Simulation summary

trigonal GdYO₂Se (P3m1) was studied in r2SCAN, where its electrons per atom (filled shells, O 2p) equals 4.9, its band centre from the valence band top (filled shells, O 2p) equals -3.28 eV, its electrons per atom (filled shells, Se 4p) equals 4.7 and its band centre from the valence band top (filled shells, Se 4p) equals -1.76 eV.
Within r²SCAN+rVV10, monoclinic KRe₄O₈F₁₃ (C2) is found to have an electrons per atom (filled shells, F 2p) of 5.5 and a band centre from the valence band top (filled shells, F 2p) of -2.77 eV.
orthorhombic ScHf₅Co₆ (Cmmm) was studied in r2SCAN, where its electrons per atom (filled shells, Sc 3d) equals 1.9, its band centre from the Fermi level (filled shells, Sc 3d) equals -2.14 eV, its electrons per atom (filled shells, Hf 5d) equals 3.2, its band centre from the Fermi level (filled shells, Hf 5d) equals -2.56 eV, its electrons per atom (filled shells, Co 3d) equals 7.8 and its band centre from the Fermi level (filled shells, Co 3d) equals -2.37 eV.
Within r²SCAN+rVV10, C28H24Cu2N6O12 (P-1) is found to have an electrons per atom (filled shells, C 2p) of 2.7, a band centre from the valence band top (filled shells, C 2p) of -5.25 eV, an electrons per atom (filled shells, O 2p) of 4.7 and a band centre from the valence band top (filled shells, O 2p) of -3.67 eV.
Within r²SCAN+U, monoclinic Ca₃V₅O₁₂ (C2/c) is found to have an electrons per atom (filled shells, V 3d) of 3.1, a band centre from the valence band top (filled shells, V 3d) of -3.75 eV, an electrons per atom (filled shells, O 2p) of 5.0 and a band centre from the valence band top (filled shells, O 2p) of -4.71 eV.
Within r²SCAN+rVV10, tetragonal Ag₂PbSeS (I4cm) is found to have an electrons per atom (filled shells, Ag 4d) of 9.8, a band centre from the valence band top (filled shells, Ag 4d) of -3.89 eV, an electrons per atom (filled shells, Pb 6s) of 1.9, a band centre from the valence band top (filled shells, Pb 6s) of -7.43 eV, an electrons per atom (filled shells, Pb 6p) of 1.7 and an electrons per atom (filled shells, Se 4p) of 4.7.
Within r2SCAN, tetragonal YZrIn₆ (P4/mmm) is found to have an electrons per atom (filled shells, In 5p) of 2.0 and a band centre from the Fermi level (filled shells, In 5p) of -3.54 eV.
Within r²SCAN+rVV10, monoclinic LaPS₄ (P2₁/m) is found to have an electrons per atom (filled shells, La 5d) of 1.7, an electrons per atom (filled shells, La 4f) of 0.2, a band centre from the valence band top (filled shells, La 4f) of -1.21 eV, an electrons per atom (filled shells, P 3p) of 2.8, an electrons per atom (filled shells, S 3p) of 4.5 and a band centre from the valence band top (filled shells, S 3p) of -2.14 eV.